a-GeO2, O interstitial by HSE06 (remark: this method failed its lab check; a learned potential made the glass) => site-to-site standard deviation of the ε(+1/0) transition level relative to the valence band maximum 0.13 eV, site-to-site standard deviation of the ε(0/-1) transition level relative to the valence band maximum 0.29 eV, site-to-site standard deviation of the ε(-1/-2) transition level relative to the valence band maximum 0.34 eV, site-to-site standard deviation of the ε(0/-2) transition level relative to the valence band maximum 0.31 eV
amorphous InGaZnO4, Ir on Ga's site by HSE06 (remark: this method failed its lab check; a learned potential made the glass) => site-to-site standard deviation of the ε(+2/+1) transition level relative to the valence band maximum 0.23 eV, site-to-site standard deviation of the ε(+1/0) transition level relative to the valence band maximum 0.05 eV
a-In2O3, S on the O site by HSE06 (remark: this method failed its lab check; a learned potential made the glass; often metastable) => site-to-site standard deviation of the ε(+2/+1) transition level relative to the valence band maximum 0.31 eV
a-WO3, Co on the W site by HSE06 (remark: this method failed its lab check; a learned potential made the glass) => site-to-site standard deviation of the ε(0/-1) transition level relative to the valence band maximum 0.67 eV, site-to-site standard deviation of the ε(-2/-3) transition level relative to the valence band maximum 0.56 eV, site-to-site standard deviation of the ε(-3/-4) transition level relative to the valence band maximum 0.64 eV, site-to-site standard deviation of the ε(0/-2) transition level relative to the valence band maximum 0.43 eV, site-to-site standard deviation of the ε(-1/-3) transition level relative to the valence band maximum 0.40 eV, site-to-site standard deviation of the ε(0/-3) transition level relative to the valence band maximum 0.44 eV
a-Si4N2O5, La on the Si site by HSE06 (remark: this method failed its lab check in oxides; a learned potential made the glass; HSE06 spreads holes too much in silica) => site-to-site standard deviation of the ε(0/-1) transition level relative to the valence band maximum 0.35 eV